- Zr3TiO8 (space group I-42m), Al on Zr's site, site 4d at 0 0.5 0.25, in the growth that favours it most: r2SCAN with HSE06 band edges (remark: further charges may be stable) formation energy with Fermi level in mid gap 0.37 eV
- TaMg2N3 (space group C2/m), Cr_Mg, 2d site at (0, 0.5, 0.5), at the chemical potential limit giving the lowest defect formation energy: r2SCAN with HSE06 band edges (remark: further charges may be stable) formation energy with Fermi level in mid gap -0.80 eV
- La2SiO5 (space group C2/c), P_Si, 8f (0.17, 0.4, 0.56), growth conditions giving the lowest defect formation energy: r2SCAN with HSE06 band edges (remark: further charges may be stable) formation energy with Fermi level in mid gap -0.65 eV
- corundum-type Mg4Ta2O9 (space group P-3c1), interstitial O, in the growth that favours it most: r2SCAN with HSE06 band edges (remark: further charges may be stable) formation energy with Fermi level in mid gap 2.89 eV